Within r²SCAN+U, tetragonal TlInNpCl6 (P4_2nm) is found to have a number of 6d electrons per neptunium atom in filled states of 2.1, a number of 5f electrons per neptunium atom in filled states of 3.8, a centroid of the occupied Np 5f PDOS (E_VBM = 0) of -1.79 eV, a number of 3p electrons per chlorine atom in filled states of 5.3 and a centroid of the occupied Cl 3p PDOS (E_VBM = 0) of -2.64 eV.